DFT (LDA) run on ZnIr2Ge (Fm-3m) finished: cell volume V (Z = 4) = 215.0 Å³, volume per atom = 13.44 Å³
DFT-r2SCAN run on Na3Ag4F8 (C2/m) finished: cell volume V = 430.5 Å³, number of formula units Z = 2
DFT-r2SCAN run on MnFe6NiN2 (Fm-3m) finished: cell volume V = 436.8 Å³, number of formula units Z = 4, volume per atom = 10.92 Å³
DFT-r2SCAN run on L21 ScNi2Al finished: cell volume V (16 atoms) = 216.8 Å³
DFT (LDA) run on Ti2Fe4SnC (P4/mmm) finished: cell volume V = 88.86 Å³, number of atoms in the cell = 8
DFT (LDA) run on cubic perovskite PbSnO3 (Pm-3m) finished: cell volume V (5 atoms) = 67.19 Å³, volume per atom = 13.44 Å³
SevenNet-0 (machine-learned potential) run on MgCd2Zn3O6 (C2) finished: cell volume V (Z = 2) = 331.6 Å³
PET-OMat-S (machine-learned potential) run on Ti3MoCu2 (P4/mmm) finished: cell volume V (Z = 1) = 90.25 Å³
DFT-PBEsol run on Zn6Se2Te3S (C2) finished: cell volume V = 490.2 Å³, number of atoms in the cell = 24
PET-OMat-S (machine-learned potential) run on CrFePt2Cd2 (R3m) (remark: not the ground state) finished: cell volume V (hexagonal axes, 18 atoms) = 370.6 Å³, volume per atom = 20.59 Å³
DFT-r2SCAN run on Cu2SiTe3 (Cc) finished: cell volume V = 623.8 Å³, number of formula units Z = 4
DFT-r2SCAN run on TiGeF6 (R3) finished: cell volume V (hexagonal axes) = 378.0 Å³, number of atoms in the cell = 24
PET-OMat-S (machine-learned potential) run on β-WB (Cmcm) finished: cell volume V (Z = 4) = 84.02 Å³
PET-OMat-S (machine-learned potential) run on NaBiTe2 (I41/amd) finished: cell volume V (16 atoms) = 534.2 Å³
MACE-MPA-0 (machine-learned potential) run on AgCu3Co2Bi2 (R3m) finished: cell volume V (hexagonal axes) = 423.1 Å³, number of atoms in the cell = 24
DFT-r2SCAN run on TiWO4 (P21/m) finished: cell volume V = 387.4 Å³, number of formula units Z = 6
DFT-r2SCAN run on CoRu2Ga3Ge2 (P-1) finished: cell volume V (Z = 2) = 231.8 Å³
DFT-PBE run on Lu2Hf3O9 (P1) finished: cell volume V (14 atoms) = 172.3 Å³, volume per atom = 12.31 Å³
DFT-r2SCAN run on Al3GaP2As2 (P-1) finished: cell volume V = 356.0 Å³, number of formula units Z = 2
PET-MAD-S 1.6+D3(BJ) (machine-learned potential) run on Si2STeSe2 (Cm) finished: cell volume V = 353.2 Å³, number of atoms in the cell = 12
DFT (LDA) run on TiIrCoAl (F-43m) finished: cell volume V = 205.4 Å³, number of formula units Z = 4, volume per atom = 12.84 Å³
DFT-PBEsol run on FeGe (Pm-3m) finished: cell volume V = 23.24 Å³, number of formula units Z = 1
DFT-r2SCAN run on InBAs2 (I-42d) finished: cell volume V = 317.4 Å³, number of atoms in the cell = 16
MACE-MPA-0 (machine-learned potential) run on Sr2AsI (R-3m) finished: cell volume V (hexagonal axes) = 436.4 Å³, number of formula units Z = 3